First-principles data

We ran HSE12 on cubic WSi (space group No. 198) (+4.5% uniaxial strain parallel to [111]) and found that its density of states within about 0.2 eV of the Fermi level is 0.347 states/eV per atom.
We ran r2SCAN on monoclinic MnAu$_{6}$Ag$_{2}$ (space group No. 12) (+1.2% biaxial strain parallel to (100)) and found that its density of states within about 0.2 eV of the Fermi level is 0.277 states/eV per atom, its spin polarisation near the Fermi level is 2.67 %, its largest spin moment on one atom is 4.417 μB, its energy relative to the unstrained cell is 2.432 meV/atom and its mean in-plane stress, positive in tension is 1.875 GPa.
When the (110) facet of tetragonal HfAgZn (space group No. 107) (thickness t = 10.8 Å) is calculated with HSE03, the density of states within about 0.2 eV of the Fermi level is 0.496 states/eV per atom.
We ran optB88-vdW on Nb3Ru4Al (space group R-3m) (on the lattice of Nb3Ru4In) (remark: doubtful: the average over energy may be far from the value at the Fermi level itself, and can even change the other way) and found that its density of states within about 0.2 eV of the Fermi level is 1.027 states/eV per atom.
When tetragonal GdSc$_{2}$ZnN (space group No. 123) is calculated with LDA (VWN), the density of states within about 0.2 eV of the Fermi level is 0.822 states/eV per atom, the spin polarisation near the Fermi level is -21.80 % and the largest spin moment on one atom is 6.976 μB.
When orthorhombic CuAl (space group No. 67) (at the lattice parameters of AgAl) is calculated with r2SCAN (remark: doubtful), the density of states within about 0.2 eV of the Fermi level is 0.312 states/eV per atom.
When Nb2TiMo (space group F-43m) (on the lattice of Nb2WMo) is calculated with SCAN, the density of states within about 0.2 eV of the Fermi level is 1.443 states/eV per atom and the mean Fermi velocity is 4.569 10⁵ m/s.
We ran PBEsol on Hf3TiCr2Si4 (space group Amm2) (+2% uniaxial strain along [100], other dimensions held) and found that its density of states within about 0.2 eV of the Fermi level is 0.548 states/eV per atom, its energy relative to the unstrained cell is 4.873 meV/atom and its uniaxial stress, positive in tension is 5.015 GPa.
We ran rev-vdW-DF2 on monoclinic TiAsSe$_{4}$ (space group No. 10) (remark: doubtful: the k-mesh, or the interpolation on it, may be too coarse) and found that its density of states within about 0.2 eV of the Fermi level is 0.463 states/eV per atom.
We ran BEEF-vdW on tetragonal Ti$_{2}$RuRh$_{5}$ (space group No. 139) and found that its density of states within about 0.2 eV of the Fermi level is 1.084 states/eV per atom.
We ran HISS on V6AlSn (space group Amm2) and found that its density of states within about 0.2 eV of the Fermi level is 0.424 states/eV per atom.
We ran AM05 on tetragonal Sc$_{4}$PSe$_{3}$ (space group No. 139) (at the lattice parameters of Sc$_{4}$AsSe$_{3}$) and found that its density of states within about 0.2 eV of the Fermi level is 0.434 states/eV per atom.